Computed values

Calculations on Ce2 Ra1 S3 (space group No. 164) with r2SCAN+rVV10 yield a magnetic moment of 0.00 Bohr magnetons per atom. Calculations on Am2Ti3O8 (space group C2/m) with r2SCAN+U yield a magnetic moment of 1.08 Bohr magnetons per atom. Calculations on Ba2 Nb1 O6 Zr1 (space group No. 147) with DFT-r2SCAN yield a magnetic moment of 0.00 Bohr magnetons per atom. Calculations on Cu1 Er2 Ga1 (space group No. 123) with DFT-r2SCAN (remark: 4f moments left out) yield a magnetic moment of 0.00 Bohr magnetons per atom.